HoMg2 (space group Fd-3m) | PBEsol | mass per unit volume 4.588 g cm⁻³ | mean NN distance 3.185 angstrom | lattice parameter a 8.519 angstrom | mean distance d_avg of the 6 nearest atoms from the Mg site 3.012 angstrom